DFT results

Task: estimate the r2SCAN meta-GGA result for Y2Co12As7 (space group P-6).
Answer: calculated bandgap energy 0.00 eV

Task: estimate the r2SCAN meta-GGA result for Hf2Ti3Sn (space group Fmmm).
Answer: mean atomic volume 19.7 A^3/atom

Q: What does r2SCAN with spin–orbit coupling give for CrNi6Al (space group P4/mmm)?
A: The spin-only magnetisation is 0.18 T.

Task: estimate the r2SCAN meta-GGA result for scheelite-type KTcO4(110) (O-terminated, with O beneath, from the bulk band edges).
Answer: surface ionization potential (IP) 7.99 eV

Q: What does r2SCAN+rVV10 give for In3AsSe6 (space group P-1) (remark: without LO-TO splitting)?
A: The top zone-centre optical mode is 256 cm^-1.

Q: What does r2SCAN meta-GGA give for CdGeO3 ilmenite(11-23)?
A: The surface energy σ is 0.94 J/m2.

Task: estimate the r2SCAN meta-GGA result for La6CmO12 (space group R-3).
Answer: V_zz(La) -17.3 ×10²¹ V/m², η_Q(La) 0.64, La quadrupolar coupling constant C_Q (absolute value) 86.2 MHz and max. NQR freq. (La) 17.7 MHz

Task: estimate the r2SCAN meta-GGA result for the neutral P self-interstitial in ordered In0.875Ga0.125P0.5As0.5 (space group Pmm2) (32-atom cell, from the pure elements).
Answer: energy of formation 2.80 eV

Q: What does r2SCAN meta-GGA give for Cs2LiLa(BO3)2 (space group Pbcm)?
A: The mean phonon frequency ⟨ω⟩ for Cs atoms is 70 cm^-1, the mean phonon frequency ⟨ω⟩ for Li atoms is 442 cm^-1, the mean phonon frequency ⟨ω⟩ for La atoms is 133 cm^-1, the mean phonon frequency ⟨ω⟩ for B atoms is 893 cm^-1 and the mean phonon frequency ⟨ω⟩ for O atoms is 433 cm^-1.

Q: What does r2SCAN meta-GGA give for Tb5Mg24 (space group I-43m)?
A: The ω_p is 2.63 eV, the rms band velocity at the Fermi level is 3.28 ×10⁵ m/s and the bulk resistivity × electron mean free path is 27.0 ×10⁻¹⁶ Ω m².

Q: What does r2SCAN+rVV10 give for As4S6 (space group Fd-3m)?
A: The shear modulus G is 4 GPa and the E is 10 GPa.
Measurements on As4S6 (amorphous) find a shear modulus of 6.24 GPa (glass, listed for glass transition range) and a Young's modulus of 15.9 GPa (298 K).

Q: What does r2SCAN meta-GGA give for ScAu3Zn2 (space group P-3m1)?
A: The intensity reflection coefficient at 450 nm is 54 %, the intensity reflection coefficient at 550 nm is 61 %, the intensity reflection coefficient at 633 nm is 68 % and the intensity reflection coefficient at 650 nm is 70 %.

Q: What does r2SCAN meta-GGA give for MgPbSe2 (space group P-3m1)?
A: The hole eff. mass (directional harmonic avg.) is 0.290 m_0.

Task: estimate the r2SCAN meta-GGA result for Sc3CBr3 (space group P21/m).
Answer: nearest-neighbour bond length d(Sc–C) 2.17 angstrom and nearest-neighbour bond length d(Sc–Br) 2.70 angstrom

Task: estimate the r2SCAN meta-GGA result for ordered Mg0.5Zn0.5Cl2 (space group I-4).
Answer: mean clamped-ion dielectric constant 2.553, orientationally averaged refractive index in the long-wavelength limit 1.598 and birefringence Δn (n_e − n_o) 0.019

Task: estimate the r2SCAN meta-GGA result for BaCa2Ga4 (space group Immm).
Answer: NN Ga–Ga separation 2.53 angstrom, nearest-neighbour bond length d(Ca–Ga) 3.21 angstrom and nearest-neighbour bond length d(Ba–Ga) 3.50 angstrom

Task: estimate the r2SCAN meta-GGA result for ordered NbGa1.5Al1.5 (space group P-4m2).
Answer: Al 3p orbital occupancy per atom 1.9 and occupied Al 3p band centre relative to E_F -4.45 eV

Task: estimate the r2SCAN meta-GGA result for SrPt2Al2(001) (space group I4/mmm) (terminated by half a plane of Sr, with Pt beneath).
Answer: workfunction 2.23 eV

Task: estimate the r2SCAN+rVV10 result for the NbRhTe4 bilayer (remark: this method failed a lab check: work of separation).
Answer: ideal work of separation 0.371 J/m2

Q: What does r2SCAN meta-GGA give for Sr2InSi2 (space group Cmmm)?
A: The calculated bandgap energy is 0.00 eV.

Q: What does HSE06 hybrid DFT give for substitutional N on the Se site in CsCdAsSe3 (space group P21/c) (site 4e at 0.34 0.65 0.63)?
A: The (0/+1) donor level above the valence band is 0.50 eV, the (0/+1) donor level below the conduction band is 2.33 eV, the (−1/0) acceptor level above the valence band is 1.33 eV and the (−1/0) acceptor level below the conduction band is 1.50 eV.

Q: What does r2SCAN+rVV10 with HSE06 band edges give for interstitial Sb in BaMg2Sb2 (space group P-3m1) (in the growth that favours it most)?
A: The formation energy in the +3 charge state with the Fermi level at the valence band maximum is 1.03 eV, the formation energy in the +2 charge state with the Fermi level at the valence band maximum is 1.23 eV, the formation energy in the +1 charge state with the Fermi level at the valence band maximum is 1.65 eV and the formation energy in the -1 charge state with the Fermi level at the valence band maximum is 3.64 eV.

Q: What does r2SCAN meta-GGA give for CrPd2 (space group Pnma)?
A: The mean atomic volume is 14.8 A^3/atom.

Task: estimate the r2SCAN meta-GGA result for Ba3ReN3 (space group P63/m).
Answer: formation energy per atom -0.83 eV per atom